Compound & Symmetry & Functional & Cell volume V [Å³] & Number of formula units Z \\
\hline
CsCl-type MgAu & - & PBEsol & 34.52 & 1 \\
CaWB$_4$ & Pbam & r²SCAN & 252.7 & 4 \\